DFT results

- Ba2ZnSbO6 (space group Fm-3m): DFT (PBEsol) volume of the unit cell (Z = 4) 541.4 Å³
- KCaCrF6 (space group P-31c): r2SCAN+U cell volume V (18 atoms) 298.1 Å³
- Au7Pt (space group Fm-3m): DFT (r2SCAN) unit cell volume (Z = 4) 550.3 Å³
- Nb2W5 (space group R-3m): DFT (PBEsol) unit cell volume (hexagonal axes, 21 atoms) 339.0 Å³